Simulation summary

1. LaVN3 in P1: phonons at Γ and the response to a field (r2SCAN) εs (AMSET input) 27.2, effective polar optical phonon energy 53 meV